Simulation summary

Formula	Space group	Theory	Result
half-Heusler CuMgSb	-	DFT-HSE06	cell volume (12 atoms) 239.3 Å³
AlNiPd2	Fm-3m	DFT-r2SCAN	cell volume 213.4 Å³; number of atoms in the cell 16; volume per atom 13.34 Å³
C17H15NNiO5S	P-1	r2SCAN+rVV10	cell volume (80 atoms) 796.8 Å³
lanthanum nickel manganite	Pmma	DFT-r2SCAN	cell volume (Z = 2) 231.2 Å³